Calculated properties

formula  symmetry  method  cell volume (hexagonal axes, Z = 3) [Å³]  volume per atom [Å³]
MnNiSe2  R3m  rev-vdW-DF2  235.3  19.61